DFT results

[UppASD on a fit to orders in HSE06] CoF3 (No. 140), couplings: orders-hse06, transition: Néel, kelvin: 300: frequency of the highest magnons at 300 K = 19.0 THz, width of the highest magnons' line at 300 K = 1.4 THz, Néel temperature that the spin dynamics takes = 724 K